First-principles data

compound; symmetry; case; theory; remark; result
orthorhombic Ba2BiInSe5; Cmc2_1; vacancy on the Bi sublattice; HSE06; further charges may be stable; "transition level ε(3+/+) measured down from the CBM 1.57 eV; transition level ε(+/-) measured from the VBM 0.90 eV; transition level ε(+/-) measured down from the CBM 0.88 eV; transition level ε(-/3-) measured from the VBM 1.03 eV; transition level ε(-/3-) measured down from the CBM 0.75 eV"
Ba4TiN4; P-1; Pm on Ba's site, site 2i at 0.21 0.01 0.06; r2SCAN with HSE06 band edges; "further charges may be stable; 4f levels left out"; transition level ε(+/0) measured down from the CBM 0.02 eV
Ba2InGaO5; Imma; Sn on In's site; r2SCAN with HSE06 band edges; -; transition level ε(+/0) measured down from the CBM 0.02 eV
tetragonal LaO4V; I4_1/amd; interstitial vanadium; r2SCAN with HSE06 band edges; -; "transition level ε(5+/4+) measured down from the CBM 4.17 eV; transition level ε(4+/2+) measured from the VBM 1.76 eV; transition level ε(4+/2+) measured down from the CBM 2.82 eV"
orthorhombic O8Sn3Ti; Immm; interstitial Sn; r2SCAN with HSE06 band edges; further charges may be stable; transition level ε(4+/3+) measured down from the CBM 1.15 eV
trigonal Cd2Na14O9; P-3; C incorporated on the O sublattice, Wyckoff site 6g, x = 0.04, y = 0.69, z = 0.66; r2SCAN with HSE06 band edges; further charges may be stable; "transition level ε(4+/2+) measured down from the CBM 1.49 eV; transition level ε(2+/+) measured from the VBM 2.17 eV; transition level ε(2+/+) measured down from the CBM 0.72 eV; transition level ε(+/0) measured from the VBM 2.35 eV"
alpha-GaN; -; Zr incorporated on the Ga sublattice; HSE06; further charges may be stable; transition level ε(+/0) measured down from the CBM 0.03 eV